Calculated properties

Crystal  Space group  System  Method  Remark  Result
In₃Rh₄Sc  R3̄m, rhombohedral  -  PBEsol+DMFT  -  long-time d-shell moment in the paramagnet (maximum over sites) 0.065 μ_B; highest instantaneous on-site magnetic moment of the d electrons 1.153 μ_B; effective mass enhancement 1.105
Ti6CO2  P-31m  N substituting for O, 1 in 6  PBEsol+DMFT  -  long-time d-shell moment in the paramagnet (maximum over sites) 0.149 μ_B; highest instantaneous on-site magnetic moment of the d electrons 1.590 μ_B
Rh₂Y₂Mg  Immm, orthorhombic  at 1.5 GPa  PBEsol+DMFT  -  long-time d-shell moment in the paramagnet (maximum over sites) 0.019 μ_B; highest instantaneous on-site magnetic moment of the d electrons 1.124 μ_B; effective mass enhancement 1.032
V2AlZn5  C222  -  PBEsol+DMFT  -  long-time d-shell moment in the paramagnet (maximum over sites) 2.550 μ_B; highest instantaneous on-site magnetic moment of the d electrons 3.051 μ_B
CoTaTi  Fmmm, orthorhombic  -  PBEsol+DMFT  -  long-time d-shell moment in the paramagnet (maximum over sites) 0.167 μ_B; highest instantaneous on-site magnetic moment of the d electrons 1.621 μ_B; effective mass enhancement 1.182
Pd₂TiZrSi₂  P4̄m2, tetragonal  -  PBEsol+DMFT  -  long-time d-shell moment in the paramagnet (maximum over sites) 0.044 μ_B; highest instantaneous on-site magnetic moment of the d electrons 1.600 μ_B
Mn₂TaHf  Fm3̄m, cubic  -  PBEsol+DMFT  -  long-time d-shell moment in the paramagnet (maximum over sites) 0.278 μ_B; highest instantaneous on-site magnetic moment of the d electrons 1.836 μ_B; effective mass enhancement 1.330
MnKTe₂ (100) surface  I4̄m2, tetragonal  10.7 Å film  PBEsol+DMFT  -  long-time d-shell moment in the paramagnet (maximum over sites) 3.935 μ_B; highest instantaneous on-site magnetic moment of the d electrons 4.034 μ_B
AlCoRuNb  F4̄3m, cubic  -  PBEsol+DMFT  -  long-time d-shell moment in the paramagnet (maximum over sites) 0.613 μ_B; highest instantaneous on-site magnetic moment of the d electrons 1.684 μ_B; effective mass enhancement 1.823
Sc3NiZn2  P-3m1  on the lattice of Sc3PtZn2  PBEsol+DMFT  -  long-time d-shell moment in the paramagnet (maximum over sites) 0.095 μ_B; highest instantaneous on-site magnetic moment of the d electrons 1.022 μ_B; effective mass enhancement 1.075
Al4TiGeO10  Amm2  -  PBEsol+DMFT  -  long-time d-shell moment in the paramagnet (maximum over sites) 0.036 μ_B; highest instantaneous on-site magnetic moment of the d electrons 1.172 μ_B
Ga₃PtCo₂  P4/mmm, tetragonal  -  PBEsol+DMFT  -  long-time d-shell moment in the paramagnet (maximum over sites) 0.118 μ_B; highest instantaneous on-site magnetic moment of the d electrons 1.364 μ_B; effective mass enhancement 1.290
NiRuIrMgC  Pmmm, orthorhombic  -  PBEsol+DMFT  -  long-time d-shell moment in the paramagnet (maximum over sites) 0.216 μ_B; highest instantaneous on-site magnetic moment of the d electrons 1.468 μ_B; effective mass enhancement 1.336
Ti₃ZrS₈  R3̄m, rhombohedral  -  PBEsol+DMFT  -  long-time d-shell moment in the paramagnet (maximum over sites) 0.035 μ_B; highest instantaneous on-site magnetic moment of the d electrons 1.432 μ_B
Sn₂CoI₆  C2/m, monoclinic  -  PBEsol+DMFT  -  long-time d-shell moment in the paramagnet (maximum over sites) 1.918 μ_B; highest instantaneous on-site magnetic moment of the d electrons 1.962 μ_B
Pt₂Mo₃  P6₃/mmc, hexagonal  -  PBEsol+DMFT  -  long-time d-shell moment in the paramagnet (maximum over sites) 0.464 μ_B; highest instantaneous on-site magnetic moment of the d electrons 1.897 μ_B; effective mass enhancement 1.198
CoLuGe₃  I4mm, tetragonal  -  PBEsol+DMFT  -  long-time d-shell moment in the paramagnet (maximum over sites) 0.064 μ_B; highest instantaneous on-site magnetic moment of the d electrons 1.337 μ_B; effective mass enhancement 1.103
CoPt2Sn  P4/mmm  -  PBEsol+DMFT  not the ground state  long-time d-shell moment in the paramagnet (maximum over sites) 1.258 μ_B; highest instantaneous on-site magnetic moment of the d electrons 1.722 μ_B; effective mass enhancement 3.503
InIrMn₂  F4̄3m, cubic  -  PBEsol+DMFT  -  long-time d-shell moment in the paramagnet (maximum over sites) 3.629 μ_B; highest instantaneous on-site magnetic moment of the d electrons 3.782 μ_B
Ag₂Co₂Ba₄CN  I4/mmm, tetragonal  -  PBEsol+DMFT  -  long-time d-shell moment in the paramagnet (maximum over sites) 1.109 μ_B; highest instantaneous on-site magnetic moment of the d electrons 1.760 μ_B; effective mass enhancement 3.311
AlMn₂B₂ MAB phase  -  W_Mn defect, 1 in 10  PBEsol+DMFT  -  long-time d-shell moment in the paramagnet (maximum over sites) 0.620 μ_B; highest instantaneous on-site magnetic moment of the d electrons 1.911 μ_B
Ti7Nb3Ga3Sb3  P-62m  Al substituting for Sb, 1 in 6  PBEsol+DMFT  -  long-time d-shell moment in the paramagnet (maximum over sites) 0.228 μ_B; highest instantaneous on-site magnetic moment of the d electrons 1.776 μ_B
Ni3C  P6322  -  PBEsol+DMFT  -  long-time d-shell moment in the paramagnet (maximum over sites) 0.064 μ_B; highest instantaneous on-site magnetic moment of the d electrons 1.054 μ_B; effective mass enhancement 1.390
Pd₂Ti₃  P4/mmm, tetragonal  -  PBEsol+DMFT  -  long-time d-shell moment in the paramagnet (maximum over sites) 0.340 μ_B; highest instantaneous on-site magnetic moment of the d electrons 1.691 μ_B; effective mass enhancement 1.275